CaNiPd4Zn4 (space group P4/m, No. 83) | r2SCAN | net moment per formula unit 0.00 μB
CoPtPdNi (space group P2/m, No. 10) | WC (remark: another spin order may be lower) | total spin moment 3.26 μB per formula unit
Fe3IrN (space group Pm-3m, No. 221) | r2SCAN-L | total spin moment per formula unit 8.76 μB
Au3SeF (space group P63/mmc) | r2SCAN+rVV10 | magnetic moment 0.00 μB/formula unit
TiNiCo2 (space group P4/mmm, No. 123) | PBEsol | net moment per formula unit 1.65 μB
GaTi2SbO8 (space group P2/m) | r2SCANh | total magnetic moment per formula unit 0.00 μB
Nb3Co4B7 (space group Cmcm, No. 63) | r2SCAN (remark: the magnetic order is undecided) | M_tot 1.31 μB per formula unit
SrFe2O4 (space group Cmc2_1, No. 36) | r2SCAN | total magnetic moment per formula unit 0.00 μB
manganese germanium diarsenide (MnGeAs2) (space group I-42d, No. 122) | r2SCAN | net magnetic moment 0.00 μB per formula unit
Li3Y3PuSe8 (space group R-3m, No. 166) | r2SCAN+rVV10 | net moment 0.00 μB/formula unit
V2CdCl6 (space group C2/m, No. 12) | PBEsol (remark: not the ground state) | total magnetic moment per formula unit 6.00 μB
BiAu3S3 (space group R3c, No. 161) | r2SCAN | total magnetic moment per formula unit 0.00 μB